CsRbHg₂F₈ in I-4 by r²SCAN => hull distance 8 meV/atom, E_coh 2.70 eV atom⁻¹, mass per unit volume 5.95 g/cc, ΔH_f (incl. SOC) -1.926 eV atom⁻¹
β-cristobalite SiO₂ in I-42d, +2.4% shear strain between [110] and [001] by MS2 => strain energy per atom 0.658 meV/atom, shearing stress 0.594 GPa
Pt₂Ag₂B in P4/mbm by r²SCAN => reflectivity at 450 nm 50 %, reflectivity at 550 nm 43 %, reflectivity at 633 nm 41 %, reflectivity at 650 nm 40 %
Au₆Ag₂Ge in Cmmm, neutral Au on the Ag site (Au_{Ag}), 27-atom cell, from the pure elements by PET-OMAD-S (machine-learned potential) => defect formation energy 0.13 eV